Simulation summary

TaAs2 in C2/m, monoclinic
functional: PET-OMAD-S (machine-learned potential)
cell volume (12 atoms): 212.5 Å³

LaCu2 in P6/mmm, hexagonal
functional: r2SCAN
unit-cell volume (Z = 1): 61.92 Å³

Mg5NiMnO8 in Immm, orthorhombic
functional: r²SCAN+rVV10
volume of the unit cell: 288.9 Å³
number of atoms in the cell: 30

HfSnSe2Te2 in Pm, monoclinic
functional: r²SCAN+D3(BJ)
unit cell volume (6 atoms): 177.0 Å³

Sn3C5 in P-43m, cubic
functional: HSE06
volume of the conventional unit cell: 102.0 Å³
number of atoms in the cell: 8

Ca3GdNP2 in Immm, orthorhombic
functional: r2SCAN
unit-cell volume: 316.2 Å³
number of formula units Z: 2

Sn5Cd3O8 in P4mm, tetragonal
functional: rVV10
volume of the unit cell (Z = 1): 324.3 Å³
volume per atom: 20.27 Å³

C30H12O4 in P-1, triclinic
functional: rVV10
unit cell volume: 874.4 Å³
number of formula units Z: 2
volume per atom: 9.504 Å³

CsPt2In in I-42d, tetragonal
functional: r2SCAN
cell volume: 475.8 Å³
number of formula units Z: 4

Ga5AsNSb3 in Cm, monoclinic
functional: r2SCAN
cell volume V: 467.0 Å³
number of formula units Z: 2
volume per atom: 23.35 Å³

Zr4SeS3 in I4mm, tetragonal
functional: vdW-DF3-opt1
unit cell volume: 291.4 Å³
number of formula units Z: 2

Hf2CN in P4/mmm, tetragonal
functional: PBEsol
conventional cell volume (Z = 1): 47.05 Å³
volume per atom: 11.76 Å³

CdS2O7 in P2_1, monoclinic
functional: r²SCANh
unit-cell volume (20 atoms): 302.6 Å³

MgGeZn4O6 in P3, trigonal
functional: PBEsol
cell volume V: 150.6 Å³
number of atoms in the cell: 12

Fe4Ge3O12 in P1, triclinic
functional: r²SCAN+U
unit-cell volume (Z = 1): 203.3 Å³
volume per atom: 10.70 Å³

SrScAgSe3 in Cmcm, orthorhombic
functional: PBEsol
cell volume: 555.9 Å³
number of atoms in the cell: 24
volume per atom: 23.16 Å³